Calculated properties

Task: estimate the PET-OMat-S (machine-learned potential) result for hexagonal BP (boron monophosphide) (space group #187).
Answer: conventional cell volume (2 atoms) 20.92 Å³

Task: estimate the r2SCAN+rVV10 result for monoclinic TiBiO₃Cl (space group #12).
Answer: unit cell volume (24 atoms) 379.9 Å³

Task: estimate the DFT-PBEsol result for tetragonal Ag₈ScZr (space group #83).
Answer: cell volume (Z = 1) 172.6 Å³

Q: What does PET-OMat-S (machine-learned potential) give for Cs2CaMn2Te4 (space group C2/m)?
A: The cell volume (18 atoms) is 684.1 Å³.

Task: estimate the DFT-r2SCAN result for BaCa2MgNi (space group P4/mmm).
Answer: unit cell volume 163.2 Å³ and number of formula units Z 1

Q: What does DFT-r2SCAN give for Ca5Ir2N6 (space group I4/mmm)?
A: The unit cell volume (26 atoms) is 403.0 Å³.

Task: estimate the MACE-MPA-0 (machine-learned potential) result for cubic SrClI (space group #216).
Answer: conventional cell volume (12 atoms) 440.9 Å³

Q: What does DFT-PBEsol give for monoclinic Mo₂TiZrSi₄ (space group #6)?
A: The conventional cell volume is 119.0 Å³ and the number of formula units Z is 1.

Task: estimate the DFT-PBEsol result for tetragonal PdNiLaAs₂ (space group #119).
Answer: unit cell volume 179.4 Å³ and number of atoms in the cell 10

Q: What does DFT-r2SCAN give for cubic Pa₂Pr₂O₇ (space group #227)?
A: The cell volume V is 1349 Å³ and the number of atoms in the cell is 88.

Task: estimate the DFT-r2SCAN result for cubic PbNiCe (space group #216).
Answer: unit cell volume (Z = 4) 277.1 Å³

Task: estimate the DFT-r2SCAN result for monoclinic Pd₄La₃Si₂ (space group #12).
Answer: volume of the unit cell 405.5 Å³ and number of formula units Z 2

Q: What does DFT-PBEsol give for orthorhombic NiTiGe₂ (space group #31)?
A: The unit cell volume is 114.5 Å³ and the number of formula units Z is 2.

Task: estimate the DFT-r2SCAN result for rhombohedral PbZnH₆ (space group #166).
Answer: unit cell volume (hexagonal axes) 221.8 Å³ and number of formula units Z 3

Task: estimate the MACE-MPA-0 (machine-learned potential) result for monoclinic Ru₅Nb₃MoTi (space group #6).
Answer: conventional cell volume 155.2 Å³, number of atoms in the cell 10 and volume per atom 15.52 Å³

Task: estimate the DFT-r2SCAN result for tetragonal AgPd₅As (space group #123).
Answer: unit cell volume 111.9 Å³ and number of formula units Z 1